Simulation summary

HfZr2Ni3 (No. 123)
functional: DFT (PBEsol)
calculated band gap: 0.00 eV